First-principles data

At the SevenNet-0 (machine-learned potential) level, Pb2ZrSnO6 (P4mm, No. 99) shows a unit cell volume (Z = 1) of 147.0 Å³.
According to PBEsol, Pd2GeSi (Pmn21) has a unit cell volume (8 atoms) of 121.4 Å³.